Crystal  Space group  Method  Result  experiment
EuPt4In  F-43m  r2SCAN  energy above the convex hull 13 meV/atom; crystal binding energy relative to isolated atoms 5.33 eV atom⁻¹; D(EF) 0.58 per eV per atom; bare electronic specific heat coefficient γ 8.22 mJ/(mol K²); mass per unit volume 15.6 g/cm3; formation enthalpy with spin-orbit coupling -0.761 eV atom⁻¹  -
YMg3Au4  P4/mmm  r2SCAN  energy above the convex hull 35 meV/atom; crystal binding energy relative to isolated atoms 3.55 eV atom⁻¹; D(EF) 0.39 per eV per atom; bare electronic specific heat coefficient γ 7.44 mJ/(mol K²); mass per unit volume 10.31 g/cm3; formation enthalpy with spin-orbit coupling -0.692 eV atom⁻¹  -
Y4Rh9Ga5  R-3m  r2SCAN  energy above the convex hull 0.0 meV/atom; crystal binding energy relative to isolated atoms 5.31 eV atom⁻¹; D(EF) 0.47 per eV per atom; bare electronic specific heat coefficient γ 20.0 mJ/(mol K²); mass per unit volume 8.82 g/cm3  -
TiSe2  P-3c1  r²SCAN+rVV10  energy above the convex hull 0.0 meV/atom; crystal binding energy relative to isolated atoms 4.74 eV atom⁻¹; D(EF) 0.08 per eV per atom; bare electronic specific heat coefficient γ 0.57 mJ/(mol K²); mass per unit volume 5.16 g/cm3  TiSe2 (P-3m1): cohesive energy 4.49 eV per atom (heats of formation); TiSe2 (hexagonal, P-3m1): density 5.26 g/cm³